Computed values

| compound | space group | theory | atomic volume [Å^3/atom] |
|---|---|---|---|
| B2 Ce3 Co2 N3 | I4/mmm | DFT (r2SCAN) | 12.8 |